Calculated properties

TaMn [Cmmm, No. 65] by r2SCAN meta-GGA (remark: another spin order may be lower) -> magnetic moment 1.76 μB/formula unit
H4NiO2Br2 [C2/m] by M08-SO (remark: another spin order may be lower) -> magnetic moment 2.00 μB/formula unit
Zn3MnS4 [Pmn2_1, No. 31] by r2SCAN meta-GGA -> magnetic moment 0.00 μB/formula unit
CsLuFeO3 [Cmcm, No. 63] by r²SCAN+U -> magnetic moment 0.00 μB/formula unit